## ZrCoGe (space group P-62m)
DFT-r2SCAN results
minimum cobalt–germanium bond distance d_min: 2.48 Å
minimum zirconium–germanium bond distance d_min: 2.72 Å

## monoclinic SrInTaO5 (space group No. 15), electron transport
HSE06 + SOC results
maximum S²σ/τ at room temperature: 2.8 ×10¹⁰ W/(m K² s)
maximum S²σ/τ at 600 K: 7.6 ×10¹⁰ W/(m K² s)
maximum S²σ/τ at 900 K: 13 ×10¹⁰ W/(m K² s)

## orthorhombic ZrSnO4 (space group No. 65), 1 + 1 superlattice
DFT-HSE06 results
average bond length from Zr to its 6 closest atoms: 2.093 Å

## tetragonal FeGeSbO6 (space group No. 102)
r²SCAN+U results
minimum germanium–oxygen bond distance d_min: 1.89 Å
minimum antimony–oxygen bond distance d_min: 1.98 Å
minimum iron–oxygen bond distance d_min: 2.00 Å

## tetragonal Hf2FeAg (space group No. 123)
r²SCAN + SOC results
orbital moment μ_L of Fe for spins parallel to the c axis: 0.043 μ_B
orbital contribution to the Fe magnetic moment with spins oriented along the a axis: 0.032 μ_B

## rhombohedral HfTi2MnCo8 (space group No. 160)
r²SCAN+DMFT at 600 K with a fixed double counting results
magnetic-ion contribution to the states at the poorer edge of the DMFT gap (0 if there is no gap or a wide band sets it): 0.00 %

## orthorhombic Ge2O3(SO4) (space group No. 31)
r²SCAN+rVV10 results
energy difference ΔE (non-polar reference minus polar structure): 664 meV per atom

## tetragonal Ta8Hg (space group No. 139)
PET-OMAD-S (machine-learned potential) results
cell volume per atom: 17.9 Å^3/atom

## Sr2Zn2As3 (space group C2/m), interstitial H
DFT-HSE06 results
(+/-) transition level above the valence band: 0.27 eV
(+/-) transition level below the conduction band: 0.38 eV

## orthorhombic Sr3GeS4 (space group No. 31)
DFT-HSE06 results
computed energy band gap: 2.77 eV

## AgCuHgGeS4 (space group I-4)
DFT-r2SCAN results
computed E_g^dir (with SOC): 0.25 eV

## Sr5O4 (space group P4/nmm)
DFT-r2SCAN results
crystallographic density D_x: 4.53 g/cm3
E_hull (compound itself excluded from the hull): 43 meV per atom
cohesive energy (E_coh): 4.86 eV per atom
density of states at the Fermi level: 0.09 per eV per atom

## HgZn2Te3 (space group Cc), Te vacancy, site 4a at 0.14 0.09 0.39
r²SCAN+rVV10 with HSE06 band edges results
(2+/0) transition level above the valence band: 0.34 eV
(2+/0) transition level below the conduction band: 1.10 eV
(0/2-) transition level above the valence band: 0.85 eV
(0/2-) transition level below the conduction band: 0.59 eV

## triclinic C6H6BrCdNO3 (space group No. 2)
r²SCAN+rVV10 results
stiffness coefficient c24: 2.0 GPa
stiffness coefficient c25: -3.0 GPa
stiffness coefficient c26: 14.4 GPa
stiffness coefficient c34: 2.0 GPa
stiffness coefficient c35: -4.5 GPa
stiffness coefficient c36: -1.8 GPa

## rhombohedral La8PTe4S3 (space group No. 166)
r²SCAN+rVV10 results
CIE 1976 lightness: 47
CIELAB a* (+ red, − green): 4
colour coordinate b*: -11
C* (CIELAB color): 11

## RbAlSiO4 (space group Pna21), at 300 K
DFT-r2SCAN results
third-order force as a percentage of the second-order force for classical thermal displacements: 14

## monoclinic ordered Ba0.5Ca0.5Al2O4 (space group No. 6)
DFT-HSE06 results
cell volume per atom: 11.3 Å^3/atom

## orthorhombic Ca4Bi6O13 (space group No. 38)
DFT-r2SCAN results
static dielectric constant: 28.8

## rhombohedral Gd6NpO12 (space group No. 148), Np-237 Moessbauer spectrometry
DFT-r2SCAN results
isomeric shift of Np referred to NpAl2: -61 mm/s

## monoclinic NdB3O6 (space group No. 15), F incorporated on the O sublattice (F_O), site 8f at 0.2 0.41 0.5
r²SCAN with HSE06 band edges results
remark: 4f levels left out
(+/-) transition level above the valence band: 4.99 eV
(+/-) transition level below the conduction band: 2.39 eV

## Zn2OS (space group I-42d), electrons
r²SCAN + SOC results
S (300 K, doping 1e+18 cm⁻³): -281 uV/K
S (300 K, doping 1e+19 cm⁻³): -112 uV/K
S (300 K, doping 1e+20 cm⁻³): -30 uV/K

## ferroelectric orthorhombic ZrO2, Mg interstitial defect (Mg_i)
DFT-HSE06 results
remark: further charges may be stable
luminescence band width at room temperature for capture of a hole by the defect with charge +1: 0.70 eV

## monoclinic V4CTe5 (space group No. 12)
r²SCAN+rVV10 results
V 3d partial density of states at the Fermi level per eV per V atom: 0.66
C 2p partial density of states at the Fermi level per eV per C atom: 0.033
Te 5s partial density of states at the Fermi level per eV per Te atom: 0.005
Te 5p partial density of states at the Fermi level per eV per Te atom: 0.23

## ZrInGa2 (space group P4/mmm)
DFT-r2SCAN results
remark: elastically unstable
stiffness coefficient c11: 109 GPa
stiffness coefficient c12: 112 GPa
stiffness coefficient c13: 64.3 GPa
stiffness coefficient c33: 161 GPa
stiffness coefficient c44: 38.4 GPa
stiffness coefficient c66: 36.3 GPa